Simulation summary

* MgAl2O4 spinel (Fd-3m), temperature: 600: DFT-r2SCAN c-axis κ_lat at 600 K from first-principles Boltzmann transport (r²SCAN) 15.42 W/m·K